Calculated properties

At the PBE level, KBiTi₂O₆ [C2/m, No. 12] shows a unit cell volume (20 atoms) of 334.1 Å³ and a volume per atom of 16.71 Å³.
At the PET-OMat-S (machine-learned potential) level, MgGeP₂ [P-4m2, No. 115] shows a unit cell volume of 90.15 Å³ and a number of atoms in the cell of 4.
According to PBEsol, InGa3N3Sb [Cm] has a unit cell volume of 252.9 Å³ and a number of atoms in the cell of 16.
At the PET-MAD-S 1.6 (machine-learned potential) level, KTlSi [P-6m2, No. 187] shows a unit cell volume (3 atoms) of 95.87 Å³.
According to r2SCAN, Ti₆Ir₇Ga₁₆ [Fm-3m, No. 225] has a unit cell volume (116 atoms) of 1783 Å³.
According to r²SCAN+rVV10, Ba2Zr2AsP [Imma] has a unit cell volume of 769.9 Å³, a number of formula units Z of 4 and a volume per atom of 32.08 Å³.
According to SevenNet-l3i5 (machine-learned potential), Ir₃Rh [I4/mmm, No. 139] has a unit cell volume (8 atoms) of 115.8 Å³ and a volume per atom of 14.48 Å³.
According to r2SCAN, theta-Al₂O₃ has a unit cell volume (20 atoms) of 187.0 Å³.
At the PBEsol level, TaSi [Fm-3m, No. 225] shows a unit cell volume of 133.0 Å³ and a number of formula units Z of 4.
At the r2SCAN level, MgZn₂(AsO₄)₂ [P2₁/c, No. 14] shows a unit cell volume of 342.7 Å³ and a number of formula units Z of 2.
According to N12, rhombohedral LaFeO₃ (remark: doubtful) has a unit cell volume (hexagonal axes) of 330.3 Å³, a number of atoms in the cell of 30 and a volume per atom of 11.01 Å³.
According to SevenNet-l3i5 (machine-learned potential), NaAuRe₂O₈ [I-4, No. 82] has a unit cell volume of 358.8 Å³ and a number of formula units Z of 2.
According to PET-OMat-S (machine-learned potential), Ni₄AgCuAl₂ [R-3m, No. 166] has a unit cell volume (hexagonal axes) of 296.2 Å³ and a number of atoms in the cell of 24.
At the GFN1-xTB (tight binding) level, InAl3P4 [Amm2] shows a unit cell volume of 363.5 Å³, a number of formula units Z of 2 and a volume per atom of 22.72 Å³.
At the PBEsol level, Sc₆NiGa₅ [Cmmm, No. 65] shows a unit cell volume of 424.7 Å³ and a number of formula units Z of 2.
At the PBE level, Zr₄FeOsB₄ [Pmm2, No. 25] shows a unit cell volume of 129.9 Å³ and a number of atoms in the cell of 10.